TiO<sub>2</sub> (110) (P4<sub>2</sub>/mnm) on an orthorhombic BaZnOS (110) substrate; r2SCAN+rVV10 with HSE06 band edges; E<sub>v</sub>(TiO<sub>2</sub>) - E<sub>v</sub>(BaZnOS) -1.35 eV; E<sub>c</sub>(TiO<sub>2</sub>) - E<sub>c</sub>(BaZnOS) -1.35 eV
tetragonal AlInP<sub>2</sub> (112) [zincblende (110)] on a tetragonal ZnSnAs<sub>2</sub> (110) substrate, lattice match 3; r2SCAN+rVV10 with dielectric-dependent hybrid r2SCAN band edges (remark: not checked against measurements); E<sub>v</sub>(AlInP<sub>2</sub>) - E<sub>v</sub>(ZnSnAs<sub>2</sub>) -0.92 eV; E<sub>c</sub>(AlInP<sub>2</sub>) - E<sub>c</sub>(ZnSnAs<sub>2</sub>) 0.83 eV
tetragonal InGaP<sub>2</sub> (100) [zincblende (110)] on an orthorhombic SrSnO<sub>3</sub> (001) substrate; r2SCAN+rVV10 with HSE06 band edges; E<sub>v</sub>(InGaP<sub>2</sub>) - E<sub>v</sub>(SrSnO<sub>3</sub>) 2.58 eV; E<sub>c</sub>(InGaP<sub>2</sub>) - E<sub>c</sub>(SrSnO<sub>3</sub>) 0.789 eV
tetragonal BaSe<sub>3</sub> (100) on a rhombohedral Ga<sub>2</sub>O<sub>3</sub> (0001) substrate; r2SCAN+rVV10 with HSE06 band edges; E<sub>v</sub>(BaSe<sub>3</sub>) - E<sub>v</sub>(Ga<sub>2</sub>O<sub>3</sub>) 3.29 eV; E<sub>c</sub>(BaSe<sub>3</sub>) - E<sub>c</sub>(Ga<sub>2</sub>O<sub>3</sub>) 0.51 eV
cubic CsPbBr<sub>3</sub> (110) on a cuprite Cu<sub>2</sub>O (110) substrate; r2SCAN+rVV10 with HSE06 band edges; E<sub>v</sub>(CsPbBr<sub>3</sub>) - E<sub>v</sub>(Cu<sub>2</sub>O) 0.627 eV; E<sub>c</sub>(CsPbBr<sub>3</sub>) - E<sub>c</sub>(Cu<sub>2</sub>O) -0.303 eV
cubic BeS (111)B on a rhombohedral RbHoS<sub>2</sub> (0001) substrate; r2SCAN+rVV10 with HSE06 band edges (remark: 4f levels left out); E<sub>v</sub>(BeS) - E<sub>v</sub>(RbHoS<sub>2</sub>) -3.54 eV; E<sub>c</sub>(BeS) - E<sub>c</sub>(RbHoS<sub>2</sub>) -2.62 eV
P3121 GeO2(10-10) on P41212 SiO2(101), fit 2; r2SCAN+rVV10 with HSE06 band edges; E<sub>v</sub>(GeO<sub>2</sub>) - E<sub>v</sub>(SiO<sub>2</sub>) -0.0698 eV; E<sub>c</sub>(GeO<sub>2</sub>) - E<sub>c</sub>(SiO<sub>2</sub>) -2.19 eV
tetragonal AgGaS<sub>2</sub> (101) on a tetragonal MgSiAs<sub>2</sub> (101) substrate, lattice match 2; r2SCAN+rVV10 (remark: this method missed its lab check); E<sub>v</sub>(AgGaS<sub>2</sub>) - E<sub>v</sub>(MgSiAs<sub>2</sub>) -0.10 eV; E<sub>c</sub>(AgGaS<sub>2</sub>) - E<sub>c</sub>(MgSiAs<sub>2</sub>) 0.04 eV